Task: estimate the r2SCAN meta-GGA result for elpasolite AlNaRb2F6.
Answer: energy above hull 0.0 meV/atom, cohesive energy 4.60 eV/atom and density 3.93 g/cm³